Calculated properties

Formula & Space group & Method & Remark & Result \\
\hline
D022 TaAl3 & I4/mmm & DFT-PBEsol & - & unit cell volume (Z = 2) 124.8 Å³ \\
BaSr$_{2}$Zn$_{3}$O$_{6}$ & #5 & rigid-ion Morse (force field) & - & cell volume 381.2 Å³; number of formula units Z 2 \\
Na$_{2}$CoCrF$_{7}$ & #12 & PBE+U & - & cell volume (Z = 4) 581.2 Å³; volume per atom 13.21 Å³ \\
InAlPSb & #156 & DFT-PBE & - & unit-cell volume 111.8 Å³; number of formula units Z 1 \\
Sn2CoTaO6 & Fm-3m & SevenNet-l3i5 (machine-learned potential) & - & unit-cell volume 504.7 Å³; number of formula units Z 4 \\
SrCaMg$_{4}$ & #186 & DFT-PBE & - & volume of the unit cell 357.5 Å³; number of formula units Z 2 \\
SiGe$_{5}$ & #44 & DFT-PBEsol & - & conventional cell volume 267.4 Å³; number of formula units Z 2 \\
HfNb$_{3}$S$_{2}$ & #99 & r²SCAN+rVV10 & - & unit cell volume 105.8 Å³; number of atoms in the cell 6 \\
Cs2Zr9C6Bi2Te2 & R-3 & DFT (r2SCAN) & - & cell volume (hexagonal axes, 63 atoms) 1412 Å³ \\
HfH$_{2}$Se$_{2}$ & #12 & DFT-PBEsol & doubtful: it relaxed to a cell whose proportions differ from the given one's by over 8% & conventional cell volume 222.6 Å³; number of atoms in the cell 10 \\
Ti$_{2}$RhAu$_{3}$ & #99 & DFT (r2SCAN) & - & cell volume V (6 atoms) 97.42 Å³ \\
NaLiSe & Cmme & DFT-PBEsol & - & cell volume V (12 atoms) 307.7 Å³; volume per atom 25.64 Å³ \\
Rb$_{2}$CdNp$_{2}$Se$_{6}$ & #12 & r²SCAN+rVV10 & - & unit cell volume (Z = 2) 715.0 Å³ \\
Ti$_{2}$TaMoS$_{8}$ & #25 & r²SCAN+rVV10 & - & conventional cell volume 230.0 Å³; number of formula units Z 1 \\
BaCu$_{2}$PCl & #107 & DFT-PBE & - & unit cell volume 247.8 Å³; number of atoms in the cell 10; volume per atom 24.78 Å³ \\
PbGeIn2F10 & C2 & DFT-PBEsol & - & volume of the conventional unit cell 474.1 Å³; number of formula units Z 2 \\
Er$_{4}$Pb$_{2}$C & #139 & DFT (r2SCAN) & - & conventional cell volume (14 atoms) 356.3 Å³ \\
YScPo$_{2}$ & #164 & DFT (r2SCAN) & - & unit cell volume 120.9 Å³; number of formula units Z 1; volume per atom 30.23 Å³ \\
YLu2Sc3Pd6 & Immm & r²SCAN+D3(BJ)-ATM & - & unit-cell volume (24 atoms) 455.4 Å³; volume per atom 18.98 Å³ \\
Cu$_{3}$MgS$_{8}$ & #148 & DFT (r2SCAN) & - & unit-cell volume (hexagonal axes, Z = 3) 607.0 Å³ \\
Ba$_{3}$SiBr$_{2}$ & #71 & PET-MAD-S 1.6 (machine-learned potential) & - & unit cell volume 472.6 Å³; number of atoms in the cell 12 \\
BaC4O4 & C2/m & r²SCAN+rVV10 & - & unit cell volume 253.8 Å³; number of atoms in the cell 18 \\
Nb6FeRu & I4/mmm & DFT (r2SCAN) & - & unit cell volume 267.0 Å³; number of formula units Z 2 \\
Hf$_{3}$S$_{4}$ & #65 & DFT (r2SCAN) & - & cell volume (Z = 2) 264.6 Å³ \\